Calculated properties

Sr3Pd8Zn in R3m, #160 by r2SCAN => interband ε2 at 3 eV 10, interband ε2 at 5 eV 5.7
MgIrSn in F-43m, #216 by r2SCAN => interband ε2 at 0.5 eV 9.8, interband ε2 at 0.75 eV 14, interband ε2 at 1 eV 28, interband ε2 at 1.25 eV 36, interband ε2 at 1.5 eV 16, interband ε2 at 2 eV 12
Y5Ni2Bi in I4/mcm by r2SCAN => interband ε2 at 3 eV 11, interband ε2 at 5 eV 7.1
HfIrCu4 in F-43m by r2SCAN => interband ε2 at 0.5 eV 54, interband ε2 at 0.75 eV 45, interband ε2 at 1 eV 38, interband ε2 at 1.25 eV 41, interband ε2 at 1.5 eV 23, interband ε2 at 2 eV 18
BaMgZn2Ge2 in P-3m1, #164 by r2SCAN => interband ε2 at 0.5 eV 20, interband ε2 at 0.75 eV 15, interband ε2 at 1 eV 17, interband ε2 at 1.25 eV 20, interband ε2 at 1.5 eV 17, interband ε2 at 2 eV 21
La2In2Sn in C2/m, #12 by r2SCAN => interband ε2 at 3 eV 14, interband ε2 at 5 eV 8.1
Y2Ni2Zn in C2/c by r2SCAN => interband ε2 at 3 eV 12, interband ε2 at 5 eV 4.9
ZrWMo in Imma by r2SCAN => interband ε2 at 3 eV 22, interband ε2 at 5 eV 11
NbNi2B4 in Immm, #71 by r2SCAN => interband ε2 at 0.5 eV 28, interband ε2 at 0.75 eV 23, interband ε2 at 1 eV 22, interband ε2 at 1.25 eV 25, interband ε2 at 1.5 eV 26, interband ε2 at 2 eV 20
Sb3As2 in R-3m, #166 by r2SCAN+rVV10 => interband ε2 at 0.5 eV 119, interband ε2 at 0.75 eV 61, interband ε2 at 1 eV 55, interband ε2 at 1.25 eV 57, interband ε2 at 1.5 eV 25, interband ε2 at 2 eV 9.4
ScMg12 in I4/mmm, #139 by r2SCAN => interband ε2 at 3 eV 5.6, interband ε2 at 5 eV 0.74
Y2Zr2N3 in C2/m, #12 by r2SCAN => interband ε2 at 0.5 eV 45, interband ε2 at 0.75 eV 33, interband ε2 at 1 eV 23, interband ε2 at 1.25 eV 21, interband ε2 at 1.5 eV 15, interband ε2 at 2 eV 9.5